First-principles data

CuAl4InO8 (R3m)
functional: SevenNet-0 (machine-learned potential)
lowest optical phonon at the zone centre (negative if imaginary): 92.50 cm⁻¹

Mg2ZnAs2 (P3m1)
functional: r2SCAN
electronic permittivity: 10.8
ionic permittivity: 15.3
refractive index: 3.29
birefringence: 0.072
reflectance below the gap: 0.285
electronic polarisability: 18.3 Å³ per formula unit

brannerite-type magnesium metavanadate
functional: r²SCAN+D3
formation energy: -2.67 eV/atom
experimental value: formation enthalpy -526.19 kcal/mol, or -2.5353 eV/atom (298 K)

Bi4InTe7 (P-3m1)
functional: r²SCAN+rVV10
shear modulus: 16 GPa
Young's modulus: 41 GPa